Q: What does r²SCAN give for WSrN3 in #1?
A: The 11 component of the elastic stiffness tensor in Voigt notation is 257 GPa, the 12 component of the elastic stiffness tensor in Voigt notation is 86.6 GPa, the 13 component of the elastic stiffness tensor in Voigt notation is 73.6 GPa, the 22 component of the elastic stiffness tensor in Voigt notation is 171 GPa, the 23 component of the elastic stiffness tensor in Voigt notation is 72.4 GPa and the 33 component of the elastic stiffness tensor in Voigt notation is 231 GPa.

Q: What does r²SCAN give for Sc35KAs28Te14 in #147?
A: The average volume per atom is 25.4 Å³ per atom.

Q: What does r²SCAN give for Zn3Zr5Mg in #193?
A: The Néel temperature is 289 K, the mean-field transition temperature TMF is 367 K, the paramagnetic Curie temperature θp is 160 K, the spin wave (SW) bandwidth WSW is 209 meV, the maximum magnon velocity v_max is 56 km s⁻¹ and the spin-wave velocity along the slowest direction is 30 km s⁻¹.

Q: What does r²SCAN give for Pr3Tl5 in Cmcm?
A: The compression modulus is 56 GPa.

Task: estimate the r²SCAN result for AlZn3La2 in #69.
Answer: K 54.2 GPa

Task: estimate the r2SCAN + spin-orbit coupling result for electrons in WNa6P4 in #186 (remark: The undoped crystal's own electrons and holes change the coefficient by 10 μV/K or more up to 10¹⁸ per cm³ at 900 K, and the second set's often at heavier doping and lower temperature too. Those values hang on the gap, and on giving electrons and holes the same relaxation time. r2SCAN usually makes a gap too narrow. HSE06 gives these bands a gap of 1.80 eV).
Answer: maximum S²σ/τ at 300 K 9.9 ×10¹⁰ W/(m K² s), maximum S²σ/τ at 600 K 17 ×10¹⁰ W/(m K² s) and maximum S²σ/τ at 900 K 20 ×10¹⁰ W/(m K² s)

Q: What does GGA-PBEsol give for ScNi in #221?
A: The electronic density of states near the Fermi level (within about 0.2 eV) is 0.640 states/eV per atom and the average Fermi velocity is 6.202 10⁵ m/s.

Q: What does DD-RSH-CAM give for the point defect Cl_O in BiTeO4 in #5 (site 4c at 0.1 0.3 0.36)?
A: The (+1/−1) transition level above the valence band is 3.05 eV and the (+1/−1) transition level below the conduction band is 1.43 eV.

Task: estimate the r²SCAN result for Rh3Fe2 in #139.
Answer: volume-normalized absorption cross section of a small nanosphere in water (400–700 nm) 11 μm²/μm³ and volume-normalized absorption cross section of a small nanosphere in water (700–1350 nm) 3.3 μm²/μm³

Task: estimate the PET-OMat-S (machine-learned potential) result for a neutral Cu vacancy in SrCuGe in P4/nmm (24-atom cell, from the pure elements).
Answer: E_form 0.78 eV

Task: estimate the r²SCAN result for NiZr6P2 in #189.
Answer: average volume per atom 18.7 Å³ per atom

Q: What does HSE give for the point defect Cr_Ga in orthorhombic perovskite GaYO3?
A: The (+3/+2) triple donor level above the valence band is 0.10 eV, the (+3/+2) triple donor level below the conduction band is 5.72 eV, the (+2/+1) double donor level above the valence band is 0.69 eV, the (+2/+1) double donor level below the conduction band is 5.13 eV, the (+1/0) donor level above the valence band is 1.63 eV and the donor ionization energy (+1/0) is 4.18 eV.

Task: estimate the r²SCAN result for IrRhZrY in #99.
Answer: density of electronic states at εF 0.71 per eV per atom

Task: estimate the MACE-MPA-0 (machine-learned potential) result for ZnAg2GeTe4 in #121.
Answer: compression modulus 36 GPa

Task: estimate the r²SCAN result for orthorhombic Ru2Ge3.
Answer: vibrational Helmholtz free energy at 50 K 36 meV per atom, vibrational Helmholtz free energy at 100 K 33 meV per atom, vibrational Helmholtz free energy at 200 K 17 meV per atom, vibrational Helmholtz free energy at 298 K -9 meV per atom, vibrational Helmholtz free energy at 600 K -131 meV per atom and vibrational Helmholtz free energy at 1000 K -352 meV per atom

Q: What does r²SCAN give for YbCoGe2 in Cmcm?
A: The lightness (L*) is 70, the a* is 8, the b* (CIELAB color) is 5 and the CIELAB chroma C* is 9.